Simulation summary

Bi and Sb on each other's sites in BiSbS₃ in Pnma, no. 62 (charge: 0) was studied in r2SCAN+rVV10, where its energy to exchange two nearby atoms equals -0.03 eV.
C and V on each other's sites in V₂C in P3̄m1, no. 164 (charge: 0) was studied in DFT (r2SCAN) (remark: ends as another defect, in which an exchanged atom lies far from the site that it was given), where its energy to exchange two nearby atoms equals 9.04 eV.
Ca and Sc on each other's sites in Sc₂Ca₃Si₃O₁₂ in Ia3̄d, no. 230 (charge: 0) was studied in DFT (r2SCAN), where its energy to exchange two nearby atoms equals 1.88 eV.